PBE run on CoPtSi in P3m1 finished: unit cell volume = 80.23 Å³, number of atoms in the cell = 6
MACE-MPA-0 (machine-learned potential) run on PbAgAu₄La₂ in R3̄m finished: volume of the conventional unit cell (hexagonal axes) = 578.8 Å³, number of atoms in the cell = 24, volume per atom = 24.12 Å³
PET-OMat-S (machine-learned potential) run on VMnO₄ in Cmmm finished: conventional cell volume = 120.5 Å³, number of atoms in the cell = 12
PBEsol run on ScLa₄ in I4/mmm finished: conventional cell volume = 316.8 Å³, number of atoms in the cell = 10
PBEsol run on Ag₃Cd in Pnma finished: conventional cell volume (16 atoms) = 277.7 Å³
PBEsol run on PdNi2 in P-3m1 finished: volume of the conventional unit cell = 35.99 Å³, number of atoms in the cell = 3, volume per atom = 12.00 Å³
mBEEF run on Lu₃Si in Pm3̄m finished: conventional cell volume (4 atoms) = 90.05 Å³
PET-MAD-S 1.6 (machine-learned potential) run on SnZnCuNaS₄ in I4̄ finished: cell volume V (Z = 2) = 353.6 Å³, volume per atom = 22.10 Å³
r2SCAN run on Zn₆AgPt in P6̄m2 finished: unit cell volume (Z = 1) = 114.6 Å³
HSE06 run on CdH₂F₄ in Fddd finished: volume of the unit cell (56 atoms) = 590.6 Å³
PBEsol run on NpN in Fm-3m finished: unit cell volume = 110.3 Å³, number of formula units Z = 4, volume per atom = 13.79 Å³
PBE run on Lu3Pt5Al in P-62m finished: unit-cell volume (9 atoms) = 168.4 Å³